First-principles data

With r²SCAN, we obtain for orthorhombic CRe₂ (space group No. 60) a unit-cell volume (12 atoms) of 142.2 Å³.

With SCAN, we obtain for tetragonal Hf₃Nb₂S₁₀ (space group No. 139) a conventional cell volume (30 atoms) of 575.9 Å³ and a volume per atom of 19.20 Å³.

Calculations on hexagonal Co₃GaTi₂ (space group No. 194) with GGA-PBE yield a unit-cell volume (Z = 2) of 154.2 Å³.

With GGA-PBEsol, we obtain for tetragonal NbRu₂Zn (space group No. 123) a volume of the conventional unit cell (Z = 1) of 57.27 Å³.

Calculations on anduoite (As₂Ru) with GGA-PBE yield a unit cell volume of 104.2 Å³ and a number of formula units Z of 2.

Calculations on CsMn2TeF3 (space group I-4m2) with r²SCAN yield a volume of the conventional unit cell (Z = 2) of 287.7 Å³.

Calculations on tetragonal CrF₂KO (space group No. 123) with GGA-PBE yield a cell volume of 66.05 Å³, a number of formula units Z of 1 and a volume per atom of 13.21 Å³.

With GGA-PBE, we obtain for tetragonal Al₂Co₄NbTi (space group No. 115) a volume of the conventional unit cell of 103.0 Å³ and a number of atoms in the cell of 8.

Calculations on orthorhombic La₈S₅Sb₂Se (space group No. 69) with PET-MAD-S 1.6 (machine-learned potential) yield a volume of the conventional unit cell of 1800 Å³ and a number of formula units Z of 4.

Calculations on monoclinic Hg₂Te₃Zn (space group No. 5) with PBE+D3(BJ) yield a unit-cell volume of 346.0 Å³, a number of atoms in the cell of 12 and a volume per atom of 28.83 Å³.

With GGA-PBEsol, we obtain for orthorhombic AsNiSe (space group No. 31) a unit cell volume of 99.93 Å³ and a number of formula units Z of 2.

Calculations on rhombohedral NO₃Tl (space group No. 160) with r²SCAN yield a unit cell volume (hexagonal axes) of 249.4 Å³ and a number of formula units Z of 3.

Calculations on tetragonal Ag₂AlBSe₄ (space group No. 82) with r²SCAN yield a conventional cell volume (16 atoms) of 349.6 Å³.

Calculations on MoSSe (space group Pm) with r2SCAN+D3(BJ) yield a cell volume V of 230.1 Å³ and a number of formula units Z of 4.

Calculations on Ti2InC (space group P63/mmc) with PET-MAD-S 1.6 (machine-learned potential) yield a volume of the unit cell of 120.1 Å³ and a number of formula units Z of 2.

With r²SCAN, we obtain for monoclinic BiO₄Y (space group No. 14) a volume of the unit cell (Z = 4) of 313.9 Å³.

Calculations on tetragonal CdKN₂Y (space group No. 115) with LDA yield a unit cell volume (5 atoms) of 105.4 Å³ and a volume per atom of 21.08 Å³.

With r²SCAN, we obtain for orthorhombic Cs₃IO₅ (space group No. 63) a volume of the unit cell of 797.0 Å³ and a number of atoms in the cell of 36.

Calculations on 2H-AlCuO₂ (space group No. 194) with LDA yield a volume of the unit cell of 77.25 Å³, a number of formula units Z of 2 and a volume per atom of 9.656 Å³.

Calculations on rhombohedral CeCl₆CsK₂ (space group No. 146) with MACE-MPA-0 (machine-learned potential) yield a unit-cell volume (hexagonal axes, Z = 3) of 1161 Å³.

Calculations on tetragonal Bi₂InZn₂ (space group No. 139) with HSEsol+SOC yield a conventional cell volume (10 atoms) of 260.8 Å³.

Calculations on tetragonal BaGe₄ (space group No. 139) with r²SCAN yield a unit cell volume of 245.7 Å³, a number of formula units Z of 2 and a volume per atom of 24.57 Å³.

Calculations on monoclinic Ag₄AlGa (space group No. 6) with GGA-PBEsol yield a conventional cell volume (6 atoms) of 97.30 Å³.

With GGA-PBEsol, we obtain for Fe2P-type GePd₂ a conventional cell volume of 132.8 Å³ and a number of atoms in the cell of 9.